Crystal & Space group & System & Functional & Remark & Result \\
\hline
tetragonal ThNBr & #129 & C substitutional on N, at the defect's most favorable μ limit & r2SCAN+rVV10 with HSE06 band edges & further charges may be stable & E_f(q = +3, E_F = E_VBM) -3.32 eV; E_f(q = +2, E_F = E_VBM) -1.50 eV; E_f(q = +1, E_F = E_VBM) 0.65 eV; E_f(q = 0, E_F = E_VBM) 1.61 eV; E_f(q = -1, E_F = E_VBM) 2.99 eV \\
rhombohedral MgTiN2 & #166 & N-site vacancy, at the defect's most favorable μ limit & r2SCAN with HSE06 band edges & further charges may be stable; By its imaginary polar vibration the perfect crystal would distort at 0 K, and these numbers are for the undistorted form & E_f(q = +3, E_F = E_VBM) -2.62 eV; E_f(q = +2, E_F = E_VBM) -1.82 eV \\
SrSc2S4 & Pnma & Mn on Sc's site, site 4c at 0.08 0.25 0.9, in the growth that favours it most & r2SCAN with HSE06 band edges & - & E_f(q = -1, E_F = E_VBM) 1.46 eV \\
alpha-BeCl2 & #72 & Li substitutional on Be, at the defect's most favorable μ limit & r2SCAN+rVV10 with HSE06 band edges & further charges may be stable & E_f(q = 0, E_F = E_VBM) 1.44 eV; E_f(q = -1, E_F = E_VBM) 4.11 eV \\
trigonal ordered Ga0.5Al0.5N & #156 & native Al interstitial, at the defect's most favorable μ limit & r2SCAN with HSE06 band edges & further charges may be stable & E_f(q = +3, E_F = E_VBM) 0.37 eV \\
trigonal BaGe4O9 & #150 & Ge-site vacancy, 6g position, fractional coordinates 0.15, 0.66, 0.59, growth environment where the defect forms most readily & r2SCAN with HSE06 band edges & The perfect crystal gains by a distortion that a defect or a carrier set off in another calculation, so it is probably unstable at 0 K, and these numbers are for the undistorted form & E_f(q = -3, E_F = E_VBM) 14.49 eV; E_f(q = -4, E_F = E_VBM) 18.18 eV \\
orthorhombic AgCuS & #62 & Co substitutional on Cu, at the defect's most favorable μ limit & r2SCAN with HSE06 band edges & - & E_f(q = +1, E_F = E_VBM) 0.76 eV; E_f(q = 0, E_F = E_VBM) 1.17 eV; E_f(q = -1, E_F = E_VBM) 2.54 eV; E_f(q = -2, E_F = E_VBM) 4.48 eV \\
NaRhZrO4 & Imma & Rh on Zr's site, in the growth that favours it most & r2SCAN with HSE06 band edges & further charges may be stable; Its formation energy is below zero at every Fermi level, so either the crystal takes up this defect in bulk, or a competing phase that would limit it isn't listed & E_f(q = -1, E_F = E_VBM) 0.96 eV; E_f(q = -2, E_F = E_VBM) 3.38 eV \\
Cd4TeSe3 & Pmm2 & Cd vacancy, site 1a at 0 0 0, in the growth that favours it most & r2SCAN+rVV10 with HSE06 band edges & further charges may be stable & E_f(q = +2, E_F = E_VBM) 1.70 eV; E_f(q = 0, E_F = E_VBM) 1.96 eV; E_f(q = -1, E_F = E_VBM) 2.28 eV; E_f(q = -2, E_F = E_VBM) 3.06 eV \\
Sc2SeS2 & Immm & interstitial Se, in the growth that favours it most & r2SCAN with HSE06 band edges & further charges may be stable & E_f(q = -2, E_F = E_VBM) 4.81 eV \\
monoclinic Ca9CdO10 & #12 & F substitutional on O, Wyckoff 8j, (x, y, z) = (0.25, 0.1, 0.25), defect E_f minimized over growth conditions & r2SCAN with HSE06 band edges & - & E_f(q = +1, E_F = E_VBM) -2.00 eV; E_f(q = -1, E_F = E_VBM) 6.81 eV \\
orthorhombic ordered Sn0.75Ge0.25O2 & #71 & Sb substitutional on Ge, at the defect's most favorable μ limit & r2SCAN with HSE06 band edges & further charges may be stable; Its formation energy is below zero at every Fermi level, so either the crystal takes up this defect in bulk, or a competing phase that would limit it isn't listed & E_f(q = +1, E_F = E_VBM) -3.04 eV \\
hexagonal Na6MgS4 & #186 & Mg-site vacancy, at the defect's most favorable μ limit & r2SCAN with HSE06 band edges & further charges may be stable & E_f(q = -2, E_F = E_VBM) 5.05 eV \\
rhombohedral LuBi(BO3)2 & #148 & Bi-on-Lu antisite, at the defect's most favorable μ limit & r2SCAN with HSE06 band edges & further charges may be stable & E_f(q = 0, E_F = E_VBM) 0.08 eV; E_f(q = -1, E_F = E_VBM) 4.54 eV; E_f(q = -2, E_F = E_VBM) 7.81 eV; E_f(q = -3, E_F = E_VBM) 11.82 eV; E_f(q = -4, E_F = E_VBM) 15.43 eV \\
hexagonal perovskite Ba5Ta4O15 & - & N substitutional on O, Wyckoff site 3e at 0.5, 0, 0, growth conditions giving the lowest defect formation energy & r2SCAN with HSE06 band edges & - & E_f(q = +1, E_F = E_VBM) 0.84 eV; E_f(q = 0, E_F = E_VBM) 2.09 eV; E_f(q = -1, E_F = E_VBM) 3.68 eV \\
monoclinic Na3NdSc2Te6 & #12 & Na-site vacancy, 2a (0, 0, 0), allowed μ_i giving the lowest defect ΔH_f & r2SCAN+rVV10 with HSE06 band edges & - & E_f(q = 0, E_F = E_VBM) 0.97 eV; E_f(q = -1, E_F = E_VBM) 0.99 eV \\
tetragonal Sr4SbAsO & #107 & interstitial H atom, at the defect's most favorable μ limit & r2SCAN+rVV10 with HSE06 band edges & - & E_f(q = +1, E_F = E_VBM) 0.41 eV; E_f(q = -1, E_F = E_VBM) 2.02 eV \\
monoclinic FePS & #14 & As substitutional on S, at the defect's most favorable μ limit & r2SCAN with HSE06 band edges & further charges may be stable & E_f(q = +1, E_F = E_VBM) 0.37 eV; E_f(q = 0, E_F = E_VBM) 1.03 eV; E_f(q = -1, E_F = E_VBM) 1.64 eV \\
chalcopyrite AgGaSe2 & - & Co substitutional on Ga, at the defect's most favorable μ limit & r2SCAN with HSE06 band edges & - & E_f(q = +2, E_F = E_VBM) 0.89 eV; E_f(q = +1, E_F = E_VBM) 0.75 eV; E_f(q = 0, E_F = E_VBM) 0.49 eV; E_f(q = -1, E_F = E_VBM) 1.00 eV; E_f(q = -2, E_F = E_VBM) 3.24 eV \\
baddeleyite TiO2 & - & N substitutional on O, Wyckoff site 4e at 0.05, 0.74, 0.54, growth conditions giving the lowest defect formation energy & r2SCAN with HSE06 band edges & further charges may be stable & E_f(q = +2, E_F = E_VBM) 0.35 eV; E_f(q = +1, E_F = E_VBM) 1.52 eV; E_f(q = 0, E_F = E_VBM) 3.07 eV; E_f(q = -1, E_F = E_VBM) 4.27 eV \\
Na2Ba2UO2S4 & P-1 & interstitial H, in the growth that favours it most & r2SCAN with HSE06 band edges & - & E_f(q = +1, E_F = E_VBM) -0.55 eV; E_f(q = 0, E_F = E_VBM) 0.80 eV \\
C6H5Cu2N5 & P21/c & Cu vacancy, site 4e at 0.02 0.07 0.09, in equilibrium with the phases into which the crystal would decompose & r2SCAN+rVV10 with HSE06 band edges & - & E_f(q = -1, E_F = E_VBM) 2.71 eV \\
monoclinic Sr5Ti2N6 & #15 & S substitutional on N, Wyckoff site 8f, x = 0.21, y = 0.1, z = 0.43, optimal growth conditions for forming this defect & r2SCAN with HSE06 band edges & further charges may be stable & E_f(q = 0, E_F = E_VBM) 1.85 eV; E_f(q = -1, E_F = E_VBM) 4.64 eV \\
TlRe3Se4Cl2 & P-1 & Cl vacancy, site 2i at 0.08 0.92 0.24, in the growth that favours it most & r2SCAN+rVV10 with HSE06 band edges & - & E_f(q = +1, E_F = E_VBM) 0.07 eV; E_f(q = 0, E_F = E_VBM) 1.25 eV \\
rhombohedral double perovskite Ba2BiSbO6 & - & Dy substitutional on Bi, at the defect's most favorable μ limit & r2SCAN with HSE06 band edges & - & E_f(q = 0, E_F = E_VBM) 0.21 eV; E_f(q = -1, E_F = E_VBM) 3.56 eV; E_f(q = -2, E_F = E_VBM) 5.95 eV \\
monoclinic Bi3InSn2Se8 & #12 & Li substitutional on Sn, at the defect's most favorable μ limit & r2SCAN+rVV10 with HSE06 band edges & - & E_f(q = +1, E_F = E_VBM) 0.94 eV; E_f(q = -1, E_F = E_VBM) 1.28 eV \\
orthorhombic IrS2 & #62 & Ir-site vacancy, 4c site at fractional coordinates (0.3, 0.25, 0.06), growth optimized for forming this defect & r2SCAN with HSE06 band edges & further charges may be stable & E_f(q = -1, E_F = E_VBM) 1.87 eV; E_f(q = -2, E_F = E_VBM) 2.74 eV; E_f(q = -3, E_F = E_VBM) 3.85 eV \\
monoclinic Ba2GeP2 & #14 & C substitutional on P, Wyckoff site 4e at 0.24, 0.6, 0.66, growth conditions giving the lowest defect formation energy & r2SCAN+rVV10 with HSE06 band edges & - & E_f(q = +1, E_F = E_VBM) 2.73 eV; E_f(q = 0, E_F = E_VBM) 2.97 eV; E_f(q = -1, E_F = E_VBM) 3.45 eV \\
tetragonal scheelite BiVO4 & - & Bi-site vacancy, at the defect's most favorable μ limit & r2SCAN with HSE06 band edges & further charges may be stable & E_f(q = +1, E_F = E_VBM) 4.63 eV; E_f(q = -1, E_F = E_VBM) 5.69 eV; E_f(q = -3, E_F = E_VBM) 6.71 eV \\
triclinic Ag10Si4O13 & #2 & interstitial H atom, μ_i fixed by the host's decomposition phases & r2SCAN with HSE06 band edges & - & E_f(q = +1, E_F = E_VBM) -0.13 eV; E_f(q = 0, E_F = E_VBM) 1.45 eV; E_f(q = -1, E_F = E_VBM) 3.50 eV \\
příbramite (CuSbSe2) & Pnma & Cu vacancy, in the growth that favours it most & r2SCAN+rVV10 with HSE06 band edges & - & E_f(q = 0, E_F = E_VBM) 0.54 eV; E_f(q = -1, E_F = E_VBM) 0.56 eV \\
clinoenstatite (MgSiO3) & P21/c & interstitial Si, in the growth that favours it most & r2SCAN with HSE06 band edges & further charges may be stable & E_f(q = +4, E_F = E_VBM) -8.00 eV; E_f(q = +3, E_F = E_VBM) -5.01 eV; E_f(q = +2, E_F = E_VBM) -2.17 eV; E_f(q = +1, E_F = E_VBM) 2.39 eV; E_f(q = 0, E_F = E_VBM) 6.89 eV \\